r2SCAN+U+rVV10 shifted to the HSE06 gap gives MnK3Cl7 [P4/mbm, No. 127] a static index of refraction (electronic only) of 1.94, an ion-clamped dielectric constant of 3.76, a 589 nm refractive index of 2.41, a static electronic birefringence of 0.008, a birefringence value (Δn) at λ = 589 nm of 0.018 and an E_onset (direct absorption, α = 1/μm) of 2.12 eV.
r²SCAN predicts that LaY2Ru [Pnma] has an E_f of -0.3 eV per atom.
r²SCAN gives ReSrO2N [Pmma, No. 51] a n(Re 5d) per atom summed over filled states of 4.7, an occupied Re 5d band centre relative to EF of -5.06 eV, a n(O 2p) per atom summed over filled states of 5.1, an occupied O 2p band centre relative to EF of -5.13 eV, a n(N 2p) per atom summed over filled states of 4.1 and an occupied N 2p band centre relative to EF of -5.42 eV.
PBEsol+DMFT predicts that Ru2Hf2C3 [C2/m] (+0.75% uniaxial strain along [001]) has a maximum dynamically screened moment of a d shell in the paramagnetic state of 0.107 Bohr magnetons, a max. d-shell μ_inst of 1.554 Bohr magnetons and a quasiparticle mass enhancement of 1.085.
r²SCAN gives NbW2Mo5 [I4/mmm] an electrical resistivity at 300 K of 5 μΩ cm.
r2SCAN+rVV10 predicts that orthorhombic BeO2H2 (011)/cubic PbSe (100) has an interface separation energy of 0.400 J m-2, a shortest distance across the interface of 2.34 angstrom and a dipole-induced potential shift at the interface of -1.12 eV.
r²SCAN predicts that GaMg5 [Amm2, No. 38] has a R at λ = 450 nm of 88 %, a R at λ = 550 nm of 88 %, a R at λ = 633 nm of 87 % and a R at λ = 650 nm of 87 %.
r2SCAN+rVV10 with HSE06 band edges gives Cl on S's site in BS2 [P21/c] (site 4e at 0.24 0.03 0.27) an unpaired-spin count for q = +1 of 0.00, an unpaired-spin count for q = 0 of 1 and an unpaired-spin count for q = -1 of 0.00.
r2SCAN + spin-orbit coupling gives AgAsSe2 [R-3, No. 148] a spin-splitting energy ΔE (VB) of 0.00 meV, a k-linear spin-splitting coefficient of the valence band of 0.00 eV Å, a SOC-induced conduction-band spin splitting of 0.00 meV and a k-linear conduction-band spin-splitting coefficient of 0.00 eV Å.
r2SCAN with HSE06 band edges gives ReTa on top of a-Al2O3 (remark: a learned potential made the glass; doubtful) a hole Schottky barrier of 4.622 eV.
In the lab, PdSi (B31, Pnma) at ambient pressure shows a band gap of 0 eV (a metal, no gap). HSE06 gives MnP-type PdSi (at p = 3 GPa) a calculated E_gap of 0.0 eV.
r²SCAN gives Ba2Mn2P2N [C2/m] a density of states at the Fermi level of 0.28 per eV per atom.
r²SCAN predicts that the Mössbauer hyperfine parameters of 121Sb in Fe6Sc12Sb [Im-3, No. 204] has a chemical isomer shift of antimony with respect to InSb of 1.95 mm/s and an electric quadrupole interaction parameter eQV_zz for antimony of 0.00 mm/s.
r²SCAN predicts that Cr2V3B6 [Cmmm, No. 65] has an incompressibility of 303 GPa.
r²SCAN predicts that La2TiIr4Ge3 [P-4m2] has an ε′(633 nm) of 11 and an imaginary relative permittivity (2nk) at 633 nm of 17.
r²SCAN gives L12 Ga3Ho a plasma energy ħω_p of 7.24 eV, a root-mean-square Fermi velocity of 9.39 ×10⁵ m/s and a ρ·λ of 9.53 ×10⁻¹⁶ Ω m².
r²SCAN gives the (010) surface of NdNi4Si [Cmmm] (ending in Ni over 2 Ni and, on the other side, ending in NdSi over Ni) an avg. surface energy γs of 1.85 J m-2 and an azimuthally averaged mean surface stress (tensile > 0) of 1.5 N/m.
r2SCAN+rVV10 gives the (001) surface of Al4GeTe [P4/nmm, No. 129] a surface energy γ of 0.2 J m-2.
r²SCAN predicts that SnAlPt6 [P4/mmm, No. 123] has a R at λ = 450 nm of 66 %, a R at λ = 550 nm of 62 %, a R at λ = 633 nm of 63 % and a R at λ = 650 nm of 63 %.
r2SCAN with HSE06 band edges predicts that a substitutional nickel impurity at the copper site in CuAgGeSe3 [Cc, No. 9] has an unpaired-spin count for q = 0 of 1.
r²SCAN gives AcMg2In2 [I4/mmm] an electronic density of states N(EF) with SO coupling of 0.32 per eV per atom.
r²SCAN gives Ga2Yb [P6_3/mmc, No. 194] a single-crystal elastic constant C11 of 137 GPa, a single-crystal elastic constant C12 of 44.9 GPa, a single-crystal elastic constant C13 of 37.6 GPa, a single-crystal elastic constant C33 of 85.1 GPa and a single-crystal elastic constant C44 of 70.1 GPa.
r2SCAN+SOC predicts that AlCu2Hf [P6_3/mmc, No. 194] has a density of states N(E) averaged over approximately EF ± 0.2 eV of 0.307 states/eV per atom.
As measured, MgO (rocksalt, Fm-3m) has a surface electron affinity of 0.85 eV (300 K). vdW-DF gives the (11-20) surface of MgO [P6_3mc, No. 186] (8.1 Å thick film) a conduction band minimum below the vacuum level of 2.3 eV.
r²SCAN predicts that Hf2Si [I4/mcm, No. 140] has a calculated band gap with SOC of 0.00 eV.
SevenNet-0 (machine-learned potential) predicts that Mo3ReV4 [Fmmm, No. 69] (remark: doubtful: it relaxed to a cell whose proportions differ from the given one's by over 8%) has an E_f of -0.1 eV per atom.
HSE06 gives PuLi3Br8 [C2/m, No. 12] a calculated spin-resolved band gap (one channel) of 3.96 eV.
r2SCAN + spin-orbit coupling gives Ag3AsSe3 [R3c, No. 161] a spin-splitting energy ΔE (VB) of 0.00 meV, a k-linear spin-splitting coefficient of the valence band of 0.12 eV Å and a SOC-induced conduction-band spin splitting of 0.00 meV.
r²SCAN gives Zr2Ni6Cu [C2/m] an incompressibility of 190 GPa.
r2SCAN+U predicts that murdochite-type MnNi6O8 has a bulk modulus divided by modulus of rigidity of 1.93, a P-wave velocity VP of 7.13 km/s, a S-wave velocity VS of 3.95 km/s, an average sound velocity of 4.40 km/s, a characteristic Debye temperature Θ of 615 K and a κ_min of 1.8 W m⁻¹ K⁻¹.
r²SCAN gives Ir6Co5Cr [Immm, No. 71] a V/N of 13 Å3/atom.
r2SCAN+rVV10 predicts that the single-layer MoSSe (S side down)/Nb2CS2 interface has a work per unit area to rigidly separate the interface of 0.364 J m-2, an interfacial spacing of 3.08 angstrom, a work function Φ of the contact of 5.78 eV and a sheet-induced vacuum level shift of -0.933 eV.